DFT results

We ran r²SCAN on VRh (Cmmm) (-0.75% strain applied along the [010] axis) and found that its d_max from V to its first coordination shell is 2.798 Å and its avg. transverse strain ε_T is 0.248 %.